Computed values

optB88-vdW gives Lu2B2O4SeS (space group Cm) a volume of the conventional unit cell (Z = 2) of 360.7 Å³.

HSEsol+SOC gives Cd₃Zn₄S₇ (space group R3m, No. 160) a unit cell volume (hexagonal axes) of 901.7 Å³ and a number of formula units Z of 3.

DFT-r2SCAN gives NaRu₂As₂ (space group I4/mmm, No. 139) a unit cell volume (Z = 2) of 179.2 Å³ and a volume per atom of 17.92 Å³.

DFT-r2SCAN predicts that WMoCr₂Rh₆ (space group P2₁/m, No. 11) has a conventional cell volume (20 atoms) of 278.2 Å³ and a volume per atom of 13.91 Å³.

vdW-DF gives Rh₂Ga₂Sn (space group P3̄m1, No. 164) a volume of the unit cell (Z = 1) of 94.49 Å³.

Stillinger-Weber (force field) gives CdZn2Te3 (space group P3m1) a unit cell volume of 361.6 Å³ and a number of atoms in the cell of 12.

r²SCAN+rVV10 gives CsRbCd₃Te₄ (space group Ima2, No. 46) a unit cell volume (36 atoms) of 1334 Å³.

DFT-PBE gives Cu2InAlO4 (space group C2/m) a volume of the unit cell of 196.0 Å³, a number of formula units Z of 2 and a volume per atom of 12.25 Å³.

DFT (LDA) gives fluorite-type SiO₂ a conventional cell volume of 91.87 Å³ and a number of atoms in the cell of 12.

DFT-r2SCAN predicts that Sc₂ZrAu₂ (space group P4/mbm, No. 127) has a unit cell volume (10 atoms) of 206.5 Å³.

DFT-PBE gives Sr₂Mg (space group I4/mmm, No. 139) a volume of the conventional unit cell of 256.4 Å³ and a number of atoms in the cell of 6.

DFT-PBE gives silver subfluoride (Ag₂F) (space group P3̄m1, No. 164) a cell volume V (3 atoms) of 46.52 Å³.